First-principles data

Task: estimate the ensemble Monte Carlo (on r2SCAN's valleys corrected by HSE06) result for AgHg2GaS4 (Pmn21) (bands: hse06, direction: fastest, kelvin: 300, field: 100, length: 50).
Answer: electron ⟨v⟩ over the first 50 nm travelled at F = 100 kV/cm 3.31 10⁷ cm/s and electron mobility parallel to the electric field (Monte Carlo) 730 cm²/Vs

Q: What does DFT-r2SCAN give for I6O18TiTl2 (R-3, no. 148) (at 300 K)?
A: The phonon thermal conductivity is 0.98 W/m-K, the isotopically pure lattice thermal conductivity is 0.98 W/m-K, the lattice thermal conductivity of a polycrystal with 100 nm grains is 0.87 W/m-K, the thermal diffusivity due to phonons is 0.48 mm²/s, the isochoric heat capacity Cv is 2.04 MJ/(m³ K) and the anharmonic phonon linewidth as a percentage of phonon frequency (weighted by heat capacity) is 4.0.

Q: What does r2SCAN+rVV10 give for C$_2$H$_3$BF$_4$LiN (P2$_1$/c)?
A: The valence-band density-of-states effective mass is 18 m_0, the hole effective density of states (Nv) at 300 K is 1.9e+21 per cm³ and the splitting of the top two valence bands is 0.00 eV.

Task: estimate the PET-MAD-S 1.6 (machine-learned potential) result for SnNa$_2$GeCl$_6$ (R3) (fixed Na$_2$SnGeBr$_6$ cell) (remark: doubtful: a control may not isolate what it is meant to, or may not be quite as described).
Answer: minimum optical phonon frequency ω$_{min}$ at the Γ point (imaginary modes negative) 25.50 cm⁻¹

Q: What does r2SCAN+rVV10 with HSE06 band edges give for Cc Cu$_2$SiS$_3$(010)/F$\bar{4}$3m BeSe(110)?
A: The valence band discontinuity ΔE$_v$ (positive if higher in Cu$_2$SiS$_3$) is 0.804 eV and the conduction band discontinuity ΔE$_c$ (positive if higher in Cu$_2$SiS$_3$) is -0.0253 eV.

Task: estimate the DFT-r2SCAN result for Ga$_7$AgSr$_2$ (P$\bar{4}$m2).
Answer: plasma energy 4.49 eV, root mean square (RMS) electron velocity on the Fermi surface 7.26 ×10⁵ m/s, resistivity–mean free path product (ρλ) 19.1 ×10⁻¹⁶ Ω m², minimum plasma energy ħω_p 3.08 eV, largest intraband plasma frequency 5.05 eV and best-axis ρλ 15.6 ×10⁻¹⁶ Ω m²

Task: estimate the r2SCAN + SOC result for p-type carriers in GaAgTe$_2$ (P$\bar{4}$m2) (remark: The undoped crystal's own electrons and holes change the coefficient by 10 μV/K or more up to 10¹⁹ per cm³ at 300 K, up to 10¹⁹ at 600 K and up to 10²⁰ at 900 K, and the second set's often at heavier doping and lower temperature too. Those values, of which some even have their sign reversed, hang on the gap, and on giving electrons and holes the same relaxation time. r2SCAN usually makes a gap too narrow. HSE06 gives these bands a gap of 0.31 eV).
Answer: Seebeck coefficient at 900 K and a carrier concentration of 1e+18 cm⁻³ -84 uV/K, Seebeck coefficient at 900 K and a carrier concentration of 1e+19 cm⁻³ -47 uV/K, Seebeck coefficient at 900 K and a carrier concentration of 1e+20 cm⁻³ 174 uV/K and Seebeck coefficient at 900 K and a carrier concentration of 1e+21 cm⁻³ 118 uV/K

Q: What does r2SCAN+rVV10 give for Ca$_6$SbAs$_3$ (Cmc2$_1$)?
A: The average Ca Bader charge is 1.40 e, the average Sb Bader charge is -2.00 e and the average As Bader charge is -2.13 e.

Q: What does DFT (LDA) give for a neutral Cu interstitial defect ($\mathrm{Cu_{i}}$) in WOI$_3$ (P4$_2$/mnm) (vs. pure elements, 40 atoms/cell) (remark: doubtful: it includes the strain energy of another functional's geometry)?
A: The formation energy E$_f$ is 1.0 eV.

Task: estimate the DFT-r2SCAN result for Ga$_2$Ir$_2$NiFeTi$_2$ (P$\bar{4}$m2) (remark: metallic, and in good metals electrons carry most of the heat).
Answer: bulk modulus divided by modulus of rigidity 3.49, v$_l$ 4.95 km/s, transverse acoustic velocity 2.25 km/s, average elastic wave velocity v$_m$ 2.54 km/s, θ$_{Debye}$ 317 K and amorphous limit of the lattice thermal conductivity 0.93 W/m-K

Q: What does DFT-r2SCAN give for tetragonal Mn4Si2Tm(310) surface (P42/mnm, no. 136)?
A: The WF is 4.3 eV.

Q: What does DFT-r2SCAN give for PtZr$_2$ (Pnma)?
A: The resistivity × MFP, worst axis is 41.6 ×10⁻¹⁶ Ω m².

Q: What does r2SCAN+rVV10 give for Cs3Nb2AsSe11 (Cc)?
A: The per-atom electron population of the occupied Se(4p) states is 4.4 and the VBM-referenced center of mass of the occupied Se 4p partial DOS is -2.32 eV.

Q: What does PET-OMat-S (machine-learned potential) give for Rh$_9$CrTa$_2$ (P$\bar{3}$m1)?
A: The cell volume per atom is 14 Å³ per atom.

Task: estimate the DFT-r2SCAN result for Sn$_6$Fe$_4$La (I$\bar{4}$2m).
Answer: elastic stiffness constant C$_{11}$ 126 GPa, elastic stiffness constant C$_{12}$ 39.7 GPa, elastic stiffness constant C$_{13}$ 53.6 GPa, elastic stiffness constant C$_{33}$ 138 GPa, elastic stiffness constant C$_{44}$ 40.0 GPa and elastic stiffness constant C$_{66}$ 4.8 GPa

Task: estimate the r2SCAN with HSE06 band edges result for a Si atom occupying an Y lattice site ($\mathrm{Si_{Y}}$) in cubic Y$_2$O$_3$ (Ia$\bar{3}$) (24d (0.28, 0, 0.25), at the defect's most favourable chemical potentials).
Answer: E$_{form}$ at the VBM (q = +1) -1.46 eV

Task: estimate the DFT-r2SCAN result for CoCa$_2$LiN$_2$ (P4$_2$/mnm).
Answer: calculated band gap 0.9 eV

Q: What does DFT-r2SCAN give for Cs2RbPO4 (Imm2)?
A: The splitting of the top two valence bands is 0.00 eV.

Q: What does r2SCAN+rVV10 with HSE06 band edges give for a missing Li atom ($\mathrm{V_{Li}}$) in YCaLiBr$_6$ (P$\bar{3}$1c) (remark: further charges may be stable)?
A: The emission FWHM at 300 K for electron capture in charge state 0 is 0.60 eV.

Task: estimate the DFT-HSE06 result for Ag$_2$B (P$\bar{3}$m1).
Answer: density of states within about 0.2 eV of the Fermi energy 0.234 states/eV per atom

Task: estimate the DFT-r2SCAN result for Li2YMnSe4 (P2/m).
Answer: average Li Bader charge 0.90 e, average Y Bader charge 1.95 e, average Mn Bader charge 1.22 e and average Se Bader charge -1.24 e

Q: What does r2SCAN+rVV10 give for the (010) AuYBaTeSe$_2$ surface (Cmcm) (top layer Ba, then 2 Se, from the bulk band edges)?
A: The surface ionization potential is 2.5 eV.

Task: estimate the r2SCAN+rVV10 result for the (110) Sn$_3$AuNi surface (P2$_1$/c) (9.2-Å-thick slab).
Answer: calculated band gap 0.0 eV

Q: What does DFT-r2SCAN give for the (104) surface of Rh4In3Ga (P4/mmm) (ending in Rh4In3Ga over Rh4In3Ga)?
A: The WF is 4.7 eV.